Simulation summary

CaSiSeO6 in P312 was studied in DFT-PBEsol, where its unit cell volume equals 98.97 Å³, its number of atoms in the cell equals 9 and its volume per atom equals 11.00 Å³.

Within LAK, tetragonal Cl$_{4}$I$_{2}$K$_{2}$Te in I4/mmm is found to have a unit cell volume (18 atoms) of 615.9 Å³.

Within GFN1-xTB (tight binding), Sn4Si3C in P3m1 is found to have a unit cell volume (Z = 1) of 186.9 Å³ and a volume per atom of 23.37 Å³.

monoclinic AsCa$_{2}$Te$_{4}$Tl in Cm was studied in DFT-r2SCAN, where its unit cell volume equals 520.3 Å³, its number of atoms in the cell equals 16 and its volume per atom equals 32.52 Å³.

Within DFT-PBEsol, KNa2BN2 in I4/mmm is found to have a unit cell volume of 181.7 Å³ and a number of formula units Z of 2.

monoclinic Ge$_{5}$Si$_{6}$Sn$_{5}$ in Cm was studied in DFT-PBEsol, where its unit cell volume equals 800.5 Å³ and its number of atoms in the cell equals 32.

RuPt in P4/nmm was studied in DFT-r2SCAN, where its unit cell volume (4 atoms) equals 57.56 Å³.

rhombohedral La$_{2}$O$_{4}$Si in R$\bar{3}$m was studied in DFT-r2SCAN, where its unit cell volume (hexagonal axes) equals 656.0 Å³ and its number of atoms in the cell equals 42.

rhombohedral MgO$_{3}$Ta in R32 was studied in DFT-r2SCAN, where its unit cell volume (hexagonal axes) equals 327.3 Å³ and its number of atoms in the cell equals 30.

monoclinic Ag$_{2}$CaGeS$_{2}$Se$_{2}$ in C2 was studied in DFT-r2SCAN, where its unit cell volume (16 atoms) equals 377.4 Å³ and its volume per atom equals 23.59 Å³.

orthorhombic In$_{4}$Nb$_{2}$O$_{16}$PV in Imm2 was studied in PET-MAD-S 1.6+D3(BJ) (machine-learned potential), where its unit cell volume equals 650.9 Å³, its number of atoms in the cell equals 48 and its volume per atom equals 13.56 Å³.

orthorhombic Fe$_{3}$Si$_{5}$U$_{2}$ in Ibam was studied in DFT-r2SCAN, where its unit cell volume equals 600.8 Å³, its number of formula units Z equals 4 and its volume per atom equals 15.02 Å³.

tetragonal Bi$_{2}$Te$_{3}$ in I4$_{1}$md was studied in DFT-r2SCAN (remark: doubtful: it relaxed to a cell whose proportions differ from the given one's by over 8%), where its unit cell volume equals 842.1 Å³ and its number of atoms in the cell equals 20.

Within DFT-PBEsol, LiMgPO4 in Pnma is found to have a unit cell volume of 279.6 Å³ and a number of formula units Z of 4.

LaCdAsI2 in R3m was studied in r²SCAN+rVV10, where its unit cell volume (hexagonal axes, Z = 3) equals 531.5 Å³.

Within DFT-HSE06, tetragonal Cs$_{2}$PbSi in I4$_{1}$/a is found to have a unit cell volume of 2787 Å³ and a number of atoms in the cell of 64.